DFT results

We ran WC on Sc3CPb in Pm-3m and found that its density of states within about 0.2 eV of the Fermi level is 0.505 states/eV per atom.

When the (110) surface plane of TaGaSr2O6 in I4/m (outermost layer Sr2O2, subsurface O, from the bulk band edges) is calculated with hybrid DFT (HSE06), the surface electron affinity is -0.62 eV.

When C replacing O in a-Al0.25Si0.125O0.625 is calculated with hybrid DFT (HSE06) (remark: this method failed its lab check; a learned potential made the glass; HSE06 spreads holes too much in silica), the standard deviation over sites of the transition level above valence band (+2/-1) is 0.22 eV.

We ran DFT-PBEsol on ZnMnLa6N2 in I4/mmm (+2.4% (110) biaxial strain, out-of-plane dimension fixed) and found that its density of states within about 0.2 eV of the Fermi level is 1.022 states/eV per atom, its spin polarisation near the Fermi level is -8.13 %, its largest spin moment on one atom is 3.954 μB, its energy relative to the unstrained cell is 10.37 meV/atom and its mean in-plane stress, positive in tension is 2.761 GPa.